Ba<sub>3</sub>GaSb in C2/m by r2SCAN+rVV10 => RMS Fermi velocity 2.82 ×10⁵ m/s, maximum plasma energy ħω_p 1.09 eV